{"compound": "Mg5Zn", "space_group": "Amm2", "method": "HISS", "unit cell volume [Å³]": 255.7, "number of atoms in the cell": 12, "volume per atom [Å³]": 21.30}
{"compound": "monoclinic MgIO4(IO3)", "space_group": "#5", "method": "DFT-r2SCAN", "unit cell volume [Å³]": 556.0, "number of formula units Z": 4}
{"compound": "TaW2N3", "space_group": "P-62m", "method": "DFT-PBEsol", "unit cell volume (Z = 1) [Å³]": 61.42, "volume per atom [Å³]": 10.24}
{"compound": "LaBr2F", "space_group": "Pnma", "method": "DFT-r2SCAN", "unit cell volume [Å³]": 467.2, "number of formula units Z": 4, "volume per atom [Å³]": 29.20}
{"compound": "tetragonal AlBP2", "space_group": "#115", "method": "DFT-r2SCAN", "unit cell volume (4 atoms) [Å³]": 63.64}
{"compound": "orthorhombic Cu2Ag4GaSn intermetallic", "space_group": "#38", "method": "r²SCAN+rVV10", "unit cell volume [Å³]": 257.4, "number of formula units Z": 2}
{"compound": "BaSrHfTiO6", "space_group": "F-43m", "method": "DFT-PBE", "unit cell volume [Å³]": 540.3, "number of formula units Z": 4}
{"compound": "tetragonal FePt3Mg2 intermetallic", "space_group": "#123", "method": "HSE12s", "unit cell volume (Z = 1) [Å³]": 91.06, "volume per atom [Å³]": 15.18}
{"compound": "tetragonal Mg2SbH", "space_group": "#129", "method": "WC", "unit cell volume [Å³]": 143.7, "number of formula units Z": 2, "volume per atom [Å³]": 17.97}
{"compound": "CaNi2Si", "space_group": "P63/mmc", "method": "DFT-r2SCAN", "unit cell volume [Å³]": 133.8, "number of atoms in the cell": 8}
{"compound": "perovskite ScCrO3", "method": "DFT-r2SCAN", "unit cell volume [Å³]": 198.6, "number of formula units Z": 4, "volume per atom [Å³]": 9.930}
{"compound": "orthorhombic GdAlO3", "method": "r²SCAN+D4", "unit cell volume [Å³]": 205.8, "number of formula units Z": 4}
{"compound": "orthorhombic ZrGeSi", "space_group": "#63", "method": "DFT-r2SCAN", "unit cell volume (12 atoms) [Å³]": 210.1}
{"compound": "Hf2Cr3Pt", "space_group": "R-3m", "method": "DFT-PBEsol", "unit cell volume (hexagonal axes, Z = 3) [Å³]": 268.4}
{"compound": "tetragonal Cs2CdI2Cl4", "space_group": "#123", "method": "r²SCAN+rVV10", "unit cell volume [Å³]": 373.1, "number of atoms in the cell": 9, "volume per atom [Å³]": 41.45}
{"compound": "orthorhombic ordered ZrAl0.5In0.5", "space_group": "#47", "method": "HISS", "unit cell volume [Å³]": 81.87, "number of atoms in the cell": 4}
{"compound": "triclinic C10H16N2S4", "space_group": "#2", "method": "r²SCAN+rVV10", "unit cell volume [Å³]": 641.3, "number of atoms in the cell": 64}
{"compound": "trigonal InAl2As2P", "space_group": "#156", "method": "PET-OMAD-S (machine-learned potential)", "unit cell volume (6 atoms) [Å³]": 142.2}
{"compound": "triclinic BaAlSi5O2N7", "space_group": "#1", "method": "DFT-r2SCAN", "unit cell volume (Z = 1) [Å³]": 195.7}
{"compound": "orthorhombic Co2Al intermetallic", "space_group": "#65", "method": "DFT-PBEsol", "unit cell volume (Z = 4) [Å³]": 132.3, "volume per atom [Å³]": 11.02}
{"compound": "orthorhombic ZrNb2Ti3Ge2Si", "space_group": "#38", "method": "DFT-r2SCAN", "unit cell volume [Å³]": 301.6, "number of atoms in the cell": 18, "volume per atom [Å³]": 16.75}
{"compound": "triclinic In3AsSe6", "space_group": "#2", "method": "r²SCAN+rVV10", "unit cell volume (Z = 2) [Å³]": 545.6}
{"compound": "AlTaO4", "space_group": "C2/c", "method": "DFT-r2SCAN", "remark": "doubtful", "unit cell volume (24 atoms) [Å³]": 229.9}
{"compound": "MnS2", "space_group": "Pa-3", "method": "DFT-PBE", "unit cell volume (12 atoms) [Å³]": 168.1, "volume per atom [Å³]": 14.01}
{"compound": "2H-CaGe2", "method": "DFT-r2SCAN", "unit cell volume [Å³]": 140.9, "number of atoms in the cell": 6}
{"compound": "Ni2Si", "space_group": "Fm-3m", "method": "DFT-PBEsol", "unit cell volume [Å³]": 145.1, "number of formula units Z": 4, "volume per atom [Å³]": 12.09}
{"compound": "AgCo", "space_group": "P3m1", "method": "MACE-MPA-0 (machine-learned potential)", "unit cell volume (4 atoms) [Å³]": 59.03}
{"compound": "orthorhombic ordered Ni4Zn2.5Hg0.5Ge", "space_group": "#65", "method": "SevenNet-0 (machine-learned potential)", "unit cell volume (32 atoms) [Å³]": 406.0}
{"compound": "LiNbOsAl", "space_group": "F-43m", "method": "DFT-r2SCAN", "unit cell volume (16 atoms) [Å³]": 232.8}
{"compound": "Ta5Fe", "space_group": "P4/mmm", "method": "DFT (LDA)", "unit cell volume [Å³]": 96.19, "number of atoms in the cell": 6, "volume per atom [Å³]": 16.03}
{"compound": "GaAl4As4P", "space_group": "R3m", "method": "MACE-MPA-0 (machine-learned potential)", "unit cell volume (hexagonal axes) [Å³]": 686.6, "number of formula units Z": 3}
{"compound": "triclinic CaHg2B6O12", "space_group": "#2", "method": "DFT-HSE06", "unit cell volume [Å³]": 522.9, "number of formula units Z": 2}